compound, space group, system, functional, frequency below which heat is carried (50%) [cm-1], frequency below which heat is carried (90%) [cm-1]
monoclinic Bi2IrO6, #7, at a temperature of 300 K, r2SCAN meta-GGA, 62, 400
trigonal CaNbSbO6, #163, at a temperature of 300 K, r2SCAN meta-GGA, 63, 180
Sm3TaO7, C2221, at 600 K, r2SCAN meta-GGA, 51, 205
MgSiO3, Pbcn, at 300 K, r2SCAN meta-GGA, 108, 326